AlGa₇O₁₂ [P-1], Auᵢ; a hydrogen-like model (on r2SCAN's band mass) (remark: a hydrogen-like estimate); donor CTL below the CB minimum: 0.04 eV
In₂Ag₂Se₃S [C2], Beᵢ; a hydrogen-like model (on r2SCAN+rVV10's band mass) (remark: a hydrogen-like estimate); donor CTL below the CB minimum: 0.01 eV; deepest defect level measured from the nearest band edge: 0.05 eV
Al₃ScN₄ [Pmn2₁], Cuᵢ; r2SCAN, against HSE06's band edges; donor CTL below the CB minimum: 0.92 eV; acceptor level position above E_v: 4.43 eV; deepest defect level measured from the nearest band edge: 0.95 eV
AlGa₃N₄ [Cm], Cu_Ga; r2SCAN, against HSE06's band edges; donor CTL below the CB minimum: 3.04 eV; depth of the deepest copper defect level: 1.62 eV; acceptor level position above E_v: 1.62 eV
(CH₄)(S₈) [P4/n], P_S; r2SCAN+rVV10, against HSE06's band edges; donor CTL below the CB minimum: 2.92 eV; acceptor level position above E_v: 1.99 eV; deepest defect level measured from the nearest band edge: 1.34 eV; peak position of the acceptor luminescence band: 1.87 eV; classical carrier capture barrier ΔE_b: 7.33 eV
Mo₂LaSbO₉ [C2/c], Ni_Sb; r2SCAN, against HSE06's band edges; donor CTL below the CB minimum: 3.85 eV; acceptor level position above E_v: 1.46 eV; deepest defect level measured from the nearest band edge: 1.46 eV
c-In₂O₃, Mn_In; r2SCAN, against HSE06's band edges; donor CTL below the CB minimum: 0.52 eV; deepest defect level measured from the nearest band edge: 0.52 eV; defect luminescence band maximum: 1.11 eV; classical carrier capture barrier ΔE_b: 0.32 eV
GaAl3O6 [P-1], interstitial Al; a hydrogen-like model (on r2SCAN's band mass) (remark: a hydrogen-like estimate); donor CTL below the CB minimum: 0.07 eV
α-MoZnO₄, Znᵢ; r2SCAN, against HSE06's band edges; donor CTL below the CB minimum: 1.36 eV; acceptor level position above E_v: 4.69 eV; deepest defect level measured from the nearest band edge: 1.36 eV
YBiAl2O6 [P21/m], interstitial Na; r2SCAN, against HSE06's band edges; donor CTL below the CB minimum: 1.43 eV; acceptor level position above E_v: 3.29 eV; deepest defect level measured from the nearest band edge: 1.43 eV
CaSi2O5 [P-1], interstitial Be; r2SCAN, against HSE06's band edges; donor CTL below the CB minimum: 1.91 eV; deepest defect level measured from the nearest band edge: 1.91 eV
MoCu₂O₄ [Fddd], Niᵢ; r2SCAN, against HSE06's band edges; donor CTL below the CB minimum: 1.25 eV; acceptor level position above E_v: 1.94 eV; deepest defect level measured from the nearest band edge: 1.25 eV
Al₃Ga₈Ca₁₂Si₁₂AsN₃₆ [P1], B_Si; r2SCAN, against HSE06's band edges; donor CTL below the CB minimum: 1.55 eV; deepest defect level measured from the nearest band edge: 1.55 eV; acceptor level position above E_v: 2.01 eV
hatchite (PbAgTlAs₂S₅), Fe_As; r2SCAN+rVV10, against HSE06's band edges; donor CTL below the CB minimum: 1.66 eV; acceptor level position above E_v: 1.47 eV; deepest defect level measured from the nearest band edge: 0.65 eV
In₂Cs₂Sb₃ [P2₁/c], Cuᵢ; r2SCAN+rVV10, against HSE06's band edges; donor CTL below the CB minimum: 0.75 eV; acceptor level position above E_v: 0.72 eV; deepest defect level measured from the nearest band edge: 0.72 eV
SnSCNF [Pnma], Alᵢ; r2SCAN+rVV10, against HSE06's band edges; donor CTL below the CB minimum: 1.70 eV; acceptor level position above E_v: 2.30 eV; deepest defect level measured from the nearest band edge: 1.72 eV